Simulation summary

Within PET-OMat-S (machine-learned potential), rhombohedral Zn$_{3}$Cd$_{4}$Se$_{7}$ [No. 160] is found to have a volume of the unit cell (hexagonal axes, 42 atoms) of 1140 Å³ and a volume per atom of 27.15 Å³.